Computed values

Calculations on Sr2Pd15Bi2 in R-3m with DFT-r2SCAN yield an average Sr Bader charge of 1.43 e, an average Pd Bader charge of -0.27 e and an average Bi Bader charge of 0.57 e. With DFT-r2SCAN, we obtain for Y3Ru2Zn3 intermetallic in Cmcm, No. 63 a spectral reflectance R(λ) at 450 nm of 57 %, a spectral reflectance R(λ) at 550 nm of 58 %, a spectral reflectance R(λ) at 633 nm of 58 % and a spectral reflectance R(λ) at 650 nm of 57 %. Calculations on zinc-blende InAs with HSE06 + spin-orbit coupling yield a S (undoped, 300 K) of -447 uV/K, a S (undoped, 600 K) of -218 uV/K and a S (undoped, 900 K) of -147 uV/K. Calculations on Ba2SrIn intermetallic in P4/mmm, No. 123 with DFT-r2SCAN yield a C11 of 27.8 GPa, a C12 of 8.8 GPa, a C13 of 10.5 GPa, a C33 of 16.6 GPa, a C44 of 10.9 GPa and a C66 of 12.3 GPa.